DFT results

| Compound | Space group | Functional | λ<sub>dip</sub> (reflectance) [nm] | Reflectivity at the bottom of the spectral dip [%] |
|---|---|---|---|---|
| cubic AlRuFeSi | F-43m, #216 | DFT-r2SCAN | 460 | 37 |